Formula  Space group  Theory  Result
CaAlTeBr$_3$  No. 156  r2SCAN  unit cell volume (Z = 1) 205.3 Å³
Sc$_4$IrRh$_3$Pt$_4$Zn$_4$  No. 215  PET-OMat-S (machine-learned potential)  unit cell volume 249.9 Å³; number of formula units Z 1; volume per atom 15.62 Å³
SnSe$_2$  No. 136  PBE+D3  unit cell volume 168.7 Å³; number of atoms in the cell 6; volume per atom 28.12 Å³
Ba$_3$Ti$_2$O$_7$  No. 139  HSE06  unit cell volume 338.9 Å³; number of formula units Z 2; volume per atom 14.12 Å³
Au$_4$Zn$_4$Ge  No. 139  PBEsol  unit cell volume 284.5 Å³; number of atoms in the cell 18; volume per atom 15.80 Å³
ScHfSi  No. 194  MACE-MPA-0 (machine-learned potential)  unit cell volume (6 atoms) 111.2 Å³
CaYAgTe$_3$  No. 63  PBEsol  unit cell volume (24 atoms) 677.9 Å³; volume per atom 28.25 Å³
GaAl$_2$BP$_4$  No. 25  MACE-MPA-0 (machine-learned potential)  unit cell volume 147.1 Å³; number of formula units Z 1; volume per atom 18.38 Å³